Q: What does HSE give for a Zn-on-Te antisite defect in zinc-blende ZnTe?
A: The double acceptor level (1-/2-) above Ev is 1.99 eV and the double acceptor level (1-/2-) below Ec is 0.33 eV.

Task: estimate the HSE result for a H interstitial in orthorhombic KTaP₂O₆(P₂O₇) in P2₁2₁2₁, orthorhombic (remark: further charges may be stable).
Answer: transition level (1+/1-) above Ev 4.67 eV and transition level (1+/1-) below Ec 0.76 eV

Task: estimate the r²SCAN with HSE06 band edges result for a P-for-Si substitution in triclinic BaCa₂Si₃O₉ in P1̄, triclinic (2i position, fractional coordinates 0.23, 0.74, 0.48).
Answer: transition level (1+/1-) above Ev 4.70 eV and transition level (1+/1-) below Ec 1.81 eV

Task: estimate the HSE result for an O interstitial in rhombohedral In₆TeO₁₂ in R3̄, rhombohedral.
Answer: double donor level (2+/1+) above Ev 0.98 eV, double donor level (2+/1+) below Ec 1.89 eV, donor level (1+/0) above Ev 1.07 eV, donor level (1+/0) below Ec 1.80 eV, transition level (0/2-) above Ev 2.79 eV and transition level (0/2-) below Ec 0.08 eV

Task: estimate the r²SCAN result for the C-Mg pair (C_O–Mg_Zr) in monoclinic ZrO₂ in P2₁/c, monoclinic.
Answer: transition level (4+/2+) above Ev 1.70 eV, transition level (2+/0) above Ev 2.71 eV, transition level (0/2-) above Ev 2.91 eV and transition level (2-/4-) above Ev 2.99 eV

Q: What does DD-RSH-CAM give for Mn on Ca's site in Ca8AsP3I4 in R-3m (site 18h at 0.16 0.84 0.6)?
A: The donor level (1+/0) above Ev is 0.08 eV and the donor level (1+/0) below Ec is 2.67 eV.

Task: estimate the DD-RSH-CAM result for a Sb-for-Sn substitution in monoclinic ordered MgSnAs₁.₅P₀.₅ in C2, monoclinic.
Answer: donor level (1+/0) above Ev 1.49 eV and donor level (1+/0) below Ec 0.16 eV

Q: What does HSE give for interstitial F in amorphous In2O3 (mean over sites) (remark: this method failed its lab check; a learned potential made the glass)?
A: The acceptor level (0/1-) above Ev is 1.05 eV and the acceptor level (0/1-) below Ec is 1.08 eV.

Q: What does HSE give for a Nb interstitial in monoclinic SrNb₂O₆ (remark: further charges may be stable)?
A: The transition level (5+/3+) above Ev is 3.29 eV, the transition level (5+/3+) below Ec is 1.25 eV, the triple donor level (3+/2+) above Ev is 3.58 eV, the triple donor level (3+/2+) below Ec is 0.95 eV, the double donor level (2+/1+) above Ev is 3.73 eV and the double donor level (2+/1+) below Ec is 0.80 eV.

Task: estimate the DD-RSH-CAM result for a Li-for-Sr substitution in hexagonal SrSnSi₃O₉ in P6̄c2, hexagonal (remark: further charges may be stable).
Answer: acceptor level (0/1-) above Ev 2.78 eV and acceptor level (0/1-) below Ec 5.53 eV

Task: estimate the r²SCAN with HSE06 band edges result for a Mo-for-Ta substitution in B-Ta₂O₅.
Answer: triple acceptor level (2-/3-) above Ev 4.56 eV and triple acceptor level (2-/3-) below Ec 0.13 eV

Task: estimate the HSE result for the N-Zn pair (N_O–Zn_Ga) in monoclinic InGaZnO₄ in P2/m, monoclinic (chemically ordered alloy) (remark: the host may rearrange around N_O–Zn_Ga(+4); N_O–Zn_Ga(+4) may not be converged; N_O–Zn_Ga(+3) may not be converged).
Answer: transition level (4+/3+) above Ev 0.58 eV and transition level (4+/3+) below Ec 2.40 eV

Task: estimate the r²SCAN with HSE06 band edges result for interstitial H in Nb2NiRuSn2 in I-42d.
Answer: donor level (1+/0) above Ev 0.56 eV and donor level (1+/0) below Ec 0.01 eV

Q: What does HSE give for a Pm-for-Zn substitution in tetragonal ZnGa₂Se₄ in P4̄2m, tetragonal (remark: 4f levels left out)?
A: The donor level (1+/0) above Ev is 2.15 eV and the donor level (1+/0) below Ec is 0.02 eV.

Task: estimate the r²SCAN+rVV10 with HSE06 band edges result for a Dy-for-Cd substitution in monoclinic Cu₂CdGeTe₃S in Cm, monoclinic (remark: 4f levels left out).
Answer: donor level (1+/0) above Ev 0.74 eV and donor level (1+/0) below Ec 0.02 eV

Q: What does r²SCAN with HSE06 band edges give for a N-for-Se substitution in orthorhombic Cu₂ZnGeSe₂S₂ in Pmn2₁, orthorhombic?
A: The acceptor level (0/1-) above Ev is 0.06 eV and the acceptor level (0/1-) below Ec is 1.40 eV.

Q: What does r²SCAN+rVV10 with HSE06 band edges give for a N-for-Te substitution in orthorhombic CuHg₂AlTe₄ in Pmn2₁, orthorhombic (Wyckoff position 2a (0, 0.14, 0.65))?
A: The acceptor level (0/1-) above Ev is 0.03 eV and the acceptor level (0/1-) below Ec is 0.98 eV.

Task: estimate the DD-RSH-CAM result for an O-for-N substitution in orthorhombic Ta₃N₅ in Cmcm, orthorhombic (crystallographic site 8f, atomic coordinates (0, 0.05, 0.12)) (remark: further charges may be stable).
Answer: donor level (1+/0) above Ev 2.35 eV and donor level (1+/0) below Ec 0.00 eV

Task: estimate the r²SCAN with HSE06 band edges result for a Sm-for-Ti substitution in orthorhombic Ti₃GeO₈ in C222, orthorhombic (Wyckoff site 4k, x = 0.25, y = 0.25, z = 0.75) (remark: 4f levels left out).
Answer: acceptor level (0/1-) above Ev 1.16 eV and acceptor level (0/1-) below Ec 2.80 eV

Task: estimate the r²SCAN with HSE06 band edges result for a H interstitial in orthorhombic CaY₂O₄ in Cmcm, orthorhombic.
Answer: transition level (1+/1-) above Ev 3.86 eV and transition level (1+/1-) below Ec 0.86 eV

Task: estimate the r²SCAN result for the Mn-Ga pair (Mn_Ga–Gaᵢ) in wurtzite GaN in P6₃mc, hexagonal (remark: Mn_Ga–Ga_i(+2) has rearranged away from the named sites; Mn_Ga–Ga_i(+1) has rearranged away from the named sites).
Answer: double donor level (2+/1+) above Ev 1.79 eV

Task: estimate the r²SCAN with HSE06 band edges result for a Ni interstitial in α-Al₂O₃ in R3̄c, rhombohedral.
Answer: transition level (4+/3+) above Ev 0.49 eV, transition level (4+/3+) below Ec 7.61 eV, triple donor level (3+/2+) above Ev 0.99 eV, triple donor level (3+/2+) below Ec 7.10 eV, double donor level (2+/1+) above Ev 4.65 eV and double donor level (2+/1+) below Ec 3.44 eV

Q: What does r²SCAN with HSE06 band edges give for C on Ga's site in OsGa3 in P42/mnm (site 4c at 0 0.5 0)?
A: The donor level (1+/0) above Ev is 1.14 eV and the donor level (1+/0) below Ec is 0.01 eV.

Q: What does HSE give for a N-for-O substitution in amorphous Zn₀.₂Sn₀.₂O₀.₆ (mean value for the sites sampled) (remark: this method failed its lab check; a learned potential made the glass)?
A: The donor level (1+/0) above Ev is 1.60 eV, the donor level (1+/0) below Ec is 0.91 eV, the acceptor level (0/1-) above Ev is 1.76 eV, the acceptor level (0/1-) below Ec is 0.74 eV, the transition level (1+/1-) above Ev is 1.68 eV and the transition level (1+/1-) below Ec is 0.82 eV.